Simulation summary

Compound & Symmetry & System & Functional & Remark & Result \\
\hline
hexagonal Ni₂Cr₂Se₅ & No. 194 & - & r²SCAN+rVV10 & - & calculated band gap 0.00 eV \\
tetragonal NbOCl₃ & No. 113 & - & r²SCAN+rVV10 & - & Vzz(Nb) -18.8 ×10²¹ V/m²; EFG asymmetry (Nb) 0.23; absolute value of the nuclear quadrupole coupling constant of niobium 145 MHz; max. NQR freq. (Nb) 24.1 MHz; Vzz(O) -1.55 ×10²¹ V/m²; EFG asymmetry (O) 0.52 \\
hexagonal ErZnTl & No. 194 & - & r2SCAN & - & abs. cross section per particle volume (small sphere in water, 400–700 nm) 16 μm²/μm³; abs. cross section per particle volume (small sphere in water, 700–1350 nm) 5.5 μm²/μm³ \\
hexagonal Ca₆NiAs₂ & No. 189 & - & r²SCAN+rVV10 & - & Vzz(Ni) 3.08 ×10²¹ V/m²; EFG asymmetry (Ni) 0.00; absolute value of the nuclear quadrupole coupling constant of nickel 12.0 MHz; max. NQR freq. (Ni) 6.02 MHz; Vzz(As) 1.46 ×10²¹ V/m²; EFG asymmetry (As) 0.00 \\
orthorhombic Sc₂ZrGa₃ & No. 65 & - & r2SCAN & - & unscreened Drude plasma energy 3.93 eV; minimum unscreened ħω_p over polarizations 3.41 eV; lowest plasmon energy 14.80 eV; quasi-static Q_LSPR (−ε1/ε2) at 633 nm 0.06; solar absorptance at zero transmittance 41 %; visible transmittance T_vis at a film thickness of 10 nm 19 % \\
monoclinic Hf₃ZrS₆Se₂ & No. 12 & - & rev-vdW-DF2 & doubtful & average electron effective mass 0.58 m₀ \\
orthorhombic Mo₂CrB₂ & No. 71 & - & r2SCAN & - & CIE 1976 lightness 78; CIELAB a* 0.00; CIELAB b* 2; CIELAB chroma 2 \\
hexagonal Hf₄InC₂Bi & No. 187 & - & r2SCAN & - & CIE 1976 lightness 77; CIELAB a* -3; CIELAB b* 4; CIELAB chroma 5 \\
orthorhombic Ra₂AgO₃ & No. 71 & - & r2SCAN & - & intraband plasma frequency 2.51 eV; vF,rms 6.65 ×10⁵ m/s; figure of merit ρ0λ 51.9 ×10⁻¹⁶ Ω m²; minimum plasma frequency 0.12 eV; maximum plasma frequency 4.33 eV; resistivity scaling figure of merit ρλ for the best axis 17.4 ×10⁻¹⁶ Ω m² \\
TlHg2UF6 & Fm-3m & - & r²SCAN+U & - & E_form -2.62 eV atom⁻¹ \\
triclinic Lu₂Ge₂O₇ & No. 2 & interstitial germanium (Geᵢ) & HSE06 & - & charge-state transition level (4+/2+) referenced to the VBM 2.54 eV; charge-state transition level (4+/2+) under the CBM 2.76 eV; charge-state transition level (2+/0) referenced to the VBM 3.45 eV; charge-state transition level (2+/0) under the CBM 1.85 eV; charge-state transition level (0/2-) referenced to the VBM 4.48 eV; charge-state transition level (0/2-) under the CBM 0.83 eV \\
monoclinic RbAuInCl₆ & No. 5 & - & r²SCAN+rVV10 & - & n-type DOS effective mass 8.4 m₀; effective density of states at the conduction band edge at 300 K 6.1e+20 per cm³; spacing of the two lowest conduction bands in the spin channel of the CBM 1.80 eV; hole effective mass 24 m₀; hole DOS effective mass 14 m₀; effective density of states at the valence band edge at 300 K 1.2e+21 per cm³ \\
trigonal TlGeVCl₆ & No. 149 & - & r²SCAN+U+rVV10 shifted to the HSE06 gap & - & calculated energy difference ΔE (absorption onset minus band gap) 0.03 eV; energy at which direct absorption first reaches 10 per micrometre 1.93 eV; optical absorption coefficient for vertical transitions at a wavelength of 589 nm 16 per μm; limiting efficiency of a 0.5-micrometre-thick solar cell based on the direct absorption spectrum 22.1 % \\
rhombohedral Mg₄Ag₃Zn & No. 166 & - & r2SCAN & - & Vzz(Zn) 0.07 ×10²¹ V/m²; EFG asymmetry (Zn) 0.00; absolute value of the nuclear quadrupole coupling constant of zinc 0.196 MHz; max. NQR freq. (Zn) 0.059 MHz \\
Cu4Sb4Se3STe4 & Pm & -3% biaxial strain in the (001) plane, other dimensions held & rev-vdW-DF2 & - & orientationally averaged effective hole mass (harmonic average) 0.492 m₀; ΔE vs. the undeformed cell 17.81 meV atom⁻¹; mean in-plane stress σ∥ (positive = tensile) -3.891 GPa \\
rhombohedral Pb₂HgSe₃ & No. 160 & - & HSE06 & - & calculated band gap 0.95 eV \\